First-principles data

YAuTe2 (P-421m, No. 113) (temperature: 600, bands: hse06, carriers: holes, doping: 19) was studied in strained cells' stresses (r²SCAN), where its longitudinal elastic stiffness given to AMSET equals 77 GPa. Within strained cells' stresses (r²SCAN+rVV10), MgGe3Te4 (Cm, No. 8) (temperature: 600, bands: hse06, carriers: holes, doping: 19) is found to have a longitudinal elastic stiffness given to AMSET of 78 GPa. Within strained cells' stresses (r²SCAN), BiMgO3 (R3, No. 146) is found to have a longitudinal elastic stiffness given to AMSET of 201 GPa.